Compound  Symmetry  Method  Result  measured
Co3SnGe2  P6/mmm  DFT-r2SCAN  shear modulus 101 GPa; Young's modulus 252 GPa  -
tellurohauchecornite (BiNi₉TeS₈)  -  DFT-r2SCAN  shear modulus 50.4 GPa; Young's modulus 128 GPa; Poisson ratio 0.28; density 6.50 g/cm³; hydrostatic bulk modulus 94.0 GPa; universal anisotropy index 0.11  BiNi9TeS8 (tellurohauchecornite, P4/mmm): density 6.5 g/cm³ (calculated from X-ray cell)
Sr₂Th₄H₁₃  P3m1, trigonal  DFT-r2SCAN  shear modulus 35 GPa; Young's modulus 90 GPa  -
Ti₂Fe₂GaC₃  P6₃/mmc, hexagonal  DFT-PBEsol  shear modulus 104 GPa; Young's modulus 269 GPa  -
Sc3GeTe2  C2/c  DFT-r2SCAN  shear modulus 45.2 GPa; Young's modulus 112 GPa; Poisson ratio 0.23; density 5.33 g/cm³; hydrostatic bulk modulus 69.7 GPa; universal anisotropy index 0.52  -
Ag7Te  Fm-3m  DFT-r2SCAN  shear modulus 18.8 GPa; Young's modulus 52.5 GPa; Poisson ratio 0.40; density 9.77 g/cm³; hydrostatic bulk modulus 86.4 GPa; universal anisotropy index 2.2  -
CrAsTe  P2₁3, cubic  DFT-r2SCAN  shear modulus 55.1 GPa; Young's modulus 133 GPa; Poisson ratio 0.21; density 6.48 g/cm³; hydrostatic bulk modulus 76.8 GPa; universal anisotropy index 0.10  -
Sn₂GeTe₃  P3̄m1, trigonal  r2SCAN+rVV10  shear modulus 36.5 GPa; Young's modulus 88.0 GPa; Poisson ratio 0.21; density 6.46 g/cm³; hydrostatic bulk modulus 49.7 GPa; universal anisotropy index 2.0  -